First-principles data

r²SCAN run on Y₂Mo₂Ge₂C [C2/m, No. 12] finished: mean Bader charge (Y) = 1.72 e, mean Bader charge (Mo) = 0.31 e, mean Bader charge (Ge) = -1.15 e, mean Bader charge (C) = -1.76 e
r²SCAN run on LaFe₂Al₉ [I4₁/amd, No. 141] finished: mean Bader charge (La) = 1.35 e, mean Bader charge (Fe) = -3.29 e, mean Bader charge (Al) = 0.58 e
r²SCAN run on ordered LaGe₀.₅Si₁.₅ [Imm2, No. 44] finished: mean Bader charge (La) = 1.44 e, mean Bader charge (Ge) = -0.88 e, mean Bader charge (Si) = -0.67 e
r²SCAN run on RbNaO [P4/nmm, No. 129] finished: mean Bader charge (Rb) = 0.76 e, mean Bader charge (Na) = 0.82 e, mean Bader charge (O) = -1.58 e
r²SCAN run on TiP₂O₇ [P2₁/c, No. 14] finished: mean Bader charge (Ti) = 2.48 e, mean Bader charge (P) = 3.91 e, mean Bader charge (O) = -1.47 e
r²SCAN run on ordered Cs₁.₅Rb₀.₅ReO₄ [C2/m, No. 12] finished: mean Bader charge (Cs) = 0.89 e, mean Bader charge (Rb) = 0.88 e, mean Bader charge (Re) = 2.57 e, mean Bader charge (O) = -1.09 e
r²SCAN run on Ni₇GeSb₂P₂ [I4/mmm, No. 139] finished: mean Bader charge (Ni) = -0.03 e, mean Bader charge (Ge) = 0.16 e, mean Bader charge (Sb) = 0.28 e, mean Bader charge (P) = -0.25 e
r²SCAN run on Er₄YAl₁₅ [R-3m, No. 166] finished: mean Bader charge (Er) = 1.17 e, mean Bader charge (Y) = 1.32 e, mean Bader charge (Al) = -0.40 e
r²SCAN run on Zr₃WN₆ [Cmc2₁, No. 36] finished: mean Bader charge (Zr) = 2.41 e, mean Bader charge (W) = 2.40 e, mean Bader charge (N) = -1.61 e
r²SCAN run on La₃IrIn₅ [P-62m, No. 189] finished: mean Bader charge (La) = 1.37 e, mean Bader charge (Ir) = -1.58 e, mean Bader charge (In) = -0.51 e
r²SCAN run on TaMnB₃ [Cmcm, No. 63] finished: mean Bader charge (Ta) = 1.57 e, mean Bader charge (Mn) = 0.71 e, mean Bader charge (B) = -0.76 e
r2SCAN+U+rVV10 run on TlBaMnBr₅ [C2/c, No. 15] finished: mean Bader charge (Tl) = 0.74 e, mean Bader charge (Ba) = 1.57 e, mean Bader charge (Mn) = 1.32 e, mean Bader charge (Br) = -0.72 e